First-principles data

hexagonal ZrN (zirconium nitride) (P6_3/mmc, hexagonal) | LDA | net magnetic moment μ 0.0 Bohr magnetons per atom
tetragonal CrMnNi6 intermetallic (P4/mmm, tetragonal) | r2SCAN | shear modulus G 105 GPa | Young's modulus E 266 GPa | Poisson's ratio (μ) 0.27 | ρ 8.62 g cm⁻³ | bulk modulus 195 GPa | A^U 0.86